First-principles data

La3Pt2Zn4 (C2/m) was studied in DFT (r2SCAN), where its bulk modulus equals 74 GPa.
Electron transport in SrCu2GeS4 (P3221) was studied in HSE06 + spin-orbit coupling, where its Seebeck coefficient at 900 K (doping 1e+18 per cm³) equals -653 μV/K, its Seebeck coefficient at 900 K (doping 1e+19 per cm³) equals -455 μV/K, its Seebeck coefficient at 900 K (doping 1e+20 per cm³) equals -261 μV/K and its Seebeck coefficient at 900 K (doping 1e+21 per cm³) equals -91 μV/K.
Within r²SCAN+rVV10, Y4SnGeTe2 (I-4m2) is found to have a plasma frequency of 1.70 eV, a rms Fermi velocity of 5.04 ×10⁵ m/s, a resistivity times mean free path of 89.6 ×10⁻¹⁶ Ω m², a lowest plasma frequency of 1.61 eV, a highest plasma frequency of 1.88 eV and a resistivity times mean free path along best axis of 72.1 ×10⁻¹⁶ Ω m².
Within DFT (r2SCAN), a (100)-oriented surface of Li2PtF6 (lithium hexafluoroplatinate(IV)) (P42/mnm) (t_film = 7.0 Å) (remark: doubtful: so small a gap may close between the k-points) is found to have a theoretical band gap of 0.0 eV.
Cs2LiBiCl6 (Fm-3m) was studied in WC, where its lowest optical phonon at the zone centre (negative if imaginary) equals 21.95 cm⁻¹.
Within DFT (r2SCAN), Cu6GaAl (Pmm2) is found to have a mean Bader basin volume (Cu) of 12.8 Å³, a mean Bader basin volume (Ga) of 12.7 Å³ and a mean Bader basin volume (Al) of 7.3 Å³.
AcScMoO6 (P312) was studied in r²SCAN shifted to the HSE06 gap, where its onset of direct absorption at 1 per μm equals 4.20 eV, its theoretical onset above band gap equals 0.33 eV, its onset of direct absorption at 10 per μm equals 4.43 eV, its direct absorption at 589 nm equals 0.00 per μm and its efficiency of an ideal solar cell 0.5 μm thick by direct absorption equals 0.0 %.
Within optB88-vdW, W3Mo (Ama2) (remark: doubtful: it includes the strain energy of another functional's geometry) is found to have a formation energy of 0.1 eV/atom.
Within r²SCAN+rVV10, Rb3Pr2TbS6 (C2/m) is found to have an electron effective mass of 0.56 m_e.
Within DFT (r2SCAN), SrCuGe2 (Cmcm) is found to have a volume of 21 Å³/atom.
Within r²SCAN+rVV10, CsScTe2 (R-3m) is found to have a shear modulus of 20 GPa and a Young's modulus of 50 GPa.
Within r²SCAN+rVV10, amorphous Si36N34H30 (mass density 2.530 g cm⁻³) (remark: a learned potential made the glass; this method failed its lab check; its conductivities tend to be low) is found to have a Allen-Feldman thermal conductivity (600 K) of 1.21 W/(m K).